Simulation summary

Ni3Mn2Sb(PO4)6 (P1, triclinic)
functional: r²SCAN+U
Mn spin moment magnitude (with SOC): 3.62 μB
total spin moment M_spin with spin–orbit coupling (SOC): 13.00 μB per formula unit